{"compound": "tetragonal Sc3PdAl2", "space_group": "P4/mmm", "method": "DFT (r2SCAN)", "scandium 3d occupation number per atom": 1.9, "DOS-weighted average of E − E_F over occupied Sc 3d states [eV]": -2.06, "palladium 4d occupation number per atom": 9.3, "DOS-weighted average of E − E_F over occupied Pd 4d states [eV]": -3.74, "aluminum 3p occupation number per atom": 2.4, "DOS-weighted average of E − E_F over occupied Al 3p states [eV]": -2.66}
{"compound": "monoclinic C19H13BrO2", "space_group": "P21", "method": "r²SCAN+rVV10", "bromine 4p occupation number per atom": 5.1, "Br 4p-band center vs. VBM (occupied states) [eV]": -2.33}
{"compound": "tetragonal Tb2Pd2Pb", "space_group": "P4/mbm", "method": "DFT (r2SCAN)", "lead 6p occupation number per atom": 2.8, "DOS-weighted average of E − E_F over occupied Pb 6p states [eV]": -2.52}
{"compound": "Gd2Mg3Ni2", "space_group": "Cmmm", "method": "DFT (r2SCAN)", "gadolinium 5d occupation number per atom": 2.5, "DOS-weighted average of E − E_F over occupied Gd 5d states [eV]": -2.05, "gadolinium 4f occupation number per atom": 7.1, "DOS-weighted average of E − E_F over occupied Gd 4f states [eV]": -5.06, "nickel 3d occupation number per atom": 8.9, "DOS-weighted average of E − E_F over occupied Ni 3d states [eV]": -1.90}